With r2SCAN+rVV10, we obtain for Cs₂In₂O₃ in P2₁3, #198 a magnetic moment of 0.0 μB per atom.

With r²SCAN, we obtain for SmCo2In in Pmma a density of 8.49 g/cm³, an energy above competing phases of 43 meV/atom and a states at Fermi level of 0.63 per eV per atom.

Calculations on a (100)-oriented surface of PdAuSe₄ in P2/m, #10 (Se termination above Se and PdAu) with r²SCAN yield a tensile surface stress averaged over directions of 0.8 N/m.

With r²SCAN, we obtain for TiCoRhZn in F4̄3m, #216 a states at the Fermi level of 0.22 per eV per atom.